DFT results

Crystal	Space group	Method	Result
tetragonal silver aluminum telluride (AgAlTe2)	#84	TPSS	volume of the conventional unit cell 305.1 Å³; number of atoms in the cell 8
rhombohedral potassium palladium arsenide (K4PdAs2)	#166	PET-OMAD-S (machine-learned potential)	cell volume (hexagonal axes) 738.0 Å³; number of formula units Z 3
Hg6S3Se2Te	P3m1	r2SCAN+rVV10	cell volume (12 atoms) 338.1 Å³; volume per atom 28.17 Å³
orthorhombic scandium zirconium germanide (ScZrGe4)	#59	r2SCAN meta-GGA	cell volume V 219.0 Å³; number of formula units Z 2